Ba4Sb2O (P21/m) | r2SCAN+rVV10 | energy above hull 63 meV/atom | cohesive energy 4.23 eV/atom | density 5.10 g/cm³ | formation energy with spin-orbit coupling -1.753 eV/atom
Cs3B6H12Se4Br (P63mc) | DFT (r2SCAN) | energy above hull 0.0 meV/atom | cohesive energy 3.54 eV/atom | density 3.27 g/cm³
C4H13Na5O16P2 (C2/c) | r2SCAN+rVV10 | energy above hull 75 meV/atom | cohesive energy 4.45 eV/atom | density 2.10 g/cm³
RhAuS2 (R-3m) | DFT (r2SCAN) | energy above hull 0.0 meV/atom | cohesive energy 4.20 eV/atom | density 7.96 g/cm³ | formation energy with spin-orbit coupling -0.497 eV/atom